{"formula": "KClO4", "sg": "Cmcm", "xc": "r²SCAN", "magnetic moment per formula unit [μB]": 0.00}
{"formula": "TaReTe", "sg": "F-43m", "xc": "r²SCAN", "magnetic moment per formula unit [μB]": 0.00}
{"formula": "Mn3Co20B6", "sg": "Fm-3m", "xc": "r²SCAN", "magnetic moment per formula unit [μB]": 37.58}
{"formula": "K2Dy3O(BO3)3", "sg": "Cm", "xc": "r²SCAN", "remark": "4f moments left out", "magnetic moment per formula unit [μB]": 0.00}
{"formula": "URuSb2", "sg": "P4/nmm", "xc": "HISS", "remark": "other calculations of this phase find no net moment", "magnetic moment per formula unit [μB]": 1.87}
{"formula": "Na3Ag4F8", "sg": "C2/m", "xc": "r²SCAN", "magnetic moment per formula unit [μB]": 0.56}
{"formula": "NbS2Br2", "sg": "P-1", "xc": "r²SCAN+rVV10", "magnetic moment per formula unit [μB]": 0.00}
{"formula": "Ti3CrC", "sg": "P-4m2", "xc": "r²SCAN", "magnetic moment per formula unit [μB]": 0.00}